Calculated properties

At the r²SCAN level, Y₃Rh₃In₂Sn (Amm2) shows a mean interband ε2 from 800 to 2500 nm of 38.
At the PBEsol level, Mo₂ZnO₄ (Fd-3m) (+1.5% strain applied along the [110] axis) shows a density of states within about 0.4 eV of the Fermi level of 0.495 states/eV per atom, an energy relative to the unstrained cell of 0.736 meV/atom and a uniaxial stress, positive in tension of 1.470 GPa.